With r²SCAN, we obtain for AlReO4 [C2/m, no. 12] a visible light transmission (VLT) at 200 nm film thickness of 43 %.
With r²SCAN, we obtain for Ca2N [Fd-3m] a visible light transmission (VLT) at 200 nm film thickness of 8 %.